Simulation summary

Within SCAN+rVV10, cesium iron sulfide (Cs3FeS4) [I4/mmm] (remark: not the ground state) is found to have a net magnetic moment of 5.00 μB/formula unit.